crystal & space group & theory & result \\
\hline
KSnSb & P6$_{3}$mc, no. 186 & HSE & unit cell volume 221.2 Å³; number of atoms in the cell 6 \\
carbon & Fd-3m, no. 227 & optB88-vdW & unit cell volume 45.74 Å³; number of atoms in the cell 8; volume per atom 5.718 Å³ \\
Rh$_{4}$Pt$_{6}$Ni$_{2}$CuAu$_{3}$ & P1, no. 1 & MACE-MPA-0 (machine-learned potential) & unit cell volume 239.8 Å³; number of atoms in the cell 16 \\
Ag$_{4}$Cu & P4/nmm, no. 129 & PET-OMat-S (machine-learned potential) & unit cell volume 166.1 Å³; number of atoms in the cell 10 \\
SrCaS2O8 & P-3m1 & GGA-PBEsol & unit cell volume 176.6 Å³; number of atoms in the cell 12; volume per atom 14.72 Å³ \\
α-ZnP2 & P43212 & GGA-PBEsol & unit cell volume 464.2 Å³; number of formula units Z 8 \\
bcc niobium metal & - & SCAN & unit cell volume 35.63 Å³; number of atoms in the cell 2 \\
FeZn$_{2}$ & I4$_{1}$/amd, no. 141 & GGA-PBEsol & unit cell volume 298.9 Å³; number of formula units Z 8 \\
Cr$_{3}$Mo$_{3}$Ge$_{2}$ & R32, no. 155 & r²SCAN & unit cell volume (hexagonal axes, Z = 3) 323.1 Å³ \\
Li$_{3}$NiO$_{3}$ & P4$_{2}$/mnm, no. 136 & r²SCAN & unit cell volume (28 atoms) 266.0 Å³; volume per atom 9.500 Å³ \\
CSi5 & C2/m & GGA-PBEsol & unit cell volume 394.0 Å³; number of atoms in the cell 24; volume per atom 16.42 Å³ \\
Li$_{2}$Ta$_{2}$Mo$_{3}$Si$_{2}$N$_{10}$ & R3m, no. 160 & GGA-PBEsol & unit cell volume (hexagonal axes, 57 atoms) 578.0 Å³ \\
Ti$_{2}$Cr$_{3}$Mn & R-3m, no. 166 & r²SCAN & unit cell volume (hexagonal axes) 236.3 Å³; number of atoms in the cell 18 \\
rock-salt CsCl & Fm-3m & GGA-PBEsol & unit cell volume 328.4 Å³; number of formula units Z 4; volume per atom 41.05 Å³ \\
Hf$_{3}$ZrO$_{8}$ & I-42m, no. 121 & vdW-DF-cx & unit cell volume 266.1 Å³; number of formula units Z 2 \\
BaAgInGa$_{2}$ & Imm2, no. 44 & GGA-PBEsol & unit cell volume 238.1 Å³; number of atoms in the cell 10 \\
purple plague (AuAl$_{2}$) & Fm-3m, no. 225 & PET-OMat-S (machine-learned potential) & unit cell volume 221.5 Å³; number of atoms in the cell 12; volume per atom 18.46 Å³ \\
RbKI$_{2}$ & Fm-3m, no. 225 & r2SCAN+rVV10 & unit cell volume 639.5 Å³; number of formula units Z 4 \\
VTaO$_{4}$ & P-4m2, no. 115 & CHGNet 0.3.0 (machine-learned potential) & unit cell volume (Z = 1) 63.07 Å³; volume per atom 10.51 Å³ \\
Mg$_{3}$Zn$_{5}$O$_{8}$ & Pm, no. 6 & GGA-PBE & unit cell volume (16 atoms) 205.9 Å³ \\
Pd$_{3}$PtSn$_{4}$ & Pm, no. 6 & HSE & unit cell volume (8 atoms) 154.5 Å³ \\
LuInSi$_{2}$O$_{7}$ & C2, no. 5 & GGA-PBEsol & unit cell volume (Z = 2) 269.7 Å³ \\
KNa$_{2}$Al$_{3}$F$_{12}$ & C2, no. 5 & r²SCAN & unit cell volume 505.8 Å³; number of atoms in the cell 36 \\
LaBi$_{3}$S$_{8}$ & Cm, no. 8 & vdW-DF-cx & unit cell volume 569.5 Å³; number of formula units Z 2 \\
Zn$_{2}$SnS$_{2}$Se & Imm2, no. 44 & DFT-LDA & unit cell volume (Z = 2) 223.9 Å³ \\
AgInSiTe$_{4}$ & I-4, no. 82 & r2SCAN+D3(BJ) & unit cell volume 442.3 Å³; number of formula units Z 2 \\
BaAg$_{2}$GeS$_{4}$ & I222, no. 23 & HSE & unit cell volume (16 atoms) 384.7 Å³ \\
anti-CdCl2-type caesium oxide & R-3m, no. 166 & GGA-PBEsol & unit cell volume (hexagonal axes) 304.5 Å³; number of formula units Z 3 \\
Na$_{2}$Ti$_{7}$V$_{2}$TcO$_{22}$ & R-3, no. 148 & r2SCAN+U & unit cell volume (hexagonal axes) 1092 Å³; number of atoms in the cell 102 \\
Ba$_{2}$YInSe$_{5}$ & Cmc2$_{1}$, no. 36 & LAK & unit cell volume (36 atoms) 1142 Å³ \\
GaAl$_{2}$P$_{3}$ & P6$_{3}$mc, no. 186 & r2SCAN-L & unit cell volume (Z = 2) 243.8 Å³; volume per atom 20.31 Å³ \\
MgCu$_{2}$ & Fd-3m, no. 227 & optB88-vdW & unit cell volume 347.3 Å³; number of atoms in the cell 24 \\